First-principles data

compound & symmetry & method & result \\
\hline
Ga$_2$AlSb$_3$ & C222 & DFT-r2SCAN & unit cell volume (24 atoms) 697.4 Å³ \\
Zn4SeSTe2 & #5 & Stillinger-Weber (force field) & unit cell volume 398.0 Å³; number of formula units Z 2 \\
WMoN$_2$ & P$\bar{6}$m2 & MACE-MPA-0 (machine-learned potential) & unit cell volume 81.43 Å³; number of formula units Z 2; volume per atom 10.18 Å³ \\
ScInSi$_2$Se$_6$ & R3 & r2SCAN+rVV10 & unit cell volume (hexagonal axes, Z = 3) 741.0 Å³ \\
CuSn$_2$ & Pnma & DFT (LDA) & unit cell volume (Z = 4) 244.8 Å³ \\
Ti$_4$MnCo & P4/mmm & DFT-r2SCAN & unit cell volume 92.28 Å³; number of formula units Z 1 \\
Ge$_2$SSe & R$\bar{3}$m & PW91 & unit cell volume (hexagonal axes) 265.2 Å³; number of formula units Z 3; volume per atom 22.10 Å³ \\
WAlC2 & P3m1 & PET-MAD-S 1.6 (machine-learned potential) & unit cell volume (Z = 1) 50.15 Å³; volume per atom 12.54 Å³ \\
HfRhSn & P$\bar{6}$2c & DFT-r2SCAN & unit cell volume (18 atoms) 335.7 Å³; volume per atom 18.65 Å³ \\
Cs2ClI & P4/mmm & DFT-PBEsol & unit cell volume (4 atoms) 197.8 Å³; volume per atom 49.46 Å³ \\
PtCuAl & P4/nmm & DFT-r2SCAN & unit cell volume 83.28 Å³; number of atoms in the cell 6 \\
InScN$_2$ & P3m1 & PW91 & unit cell volume 245.4 Å³; number of formula units Z 4; volume per atom 15.34 Å³ \\
LiNiZn$_2$ & Fm$\bar{3}$m & DFT-PBEsol & unit cell volume (Z = 4) 193.2 Å³ \\
NbCoSi & P-62m & DFT-r2SCAN & unit cell volume 119.2 Å³; number of atoms in the cell 9; volume per atom 13.24 Å³ \\
PbH$_4$ & C2/c & r2SCAN+D3(BJ) & unit cell volume (Z = 4) 301.7 Å³ \\
ZrTa$_2$N & P4/nmm & MS-B86bl & unit cell volume 122.3 Å³; number of atoms in the cell 8 \\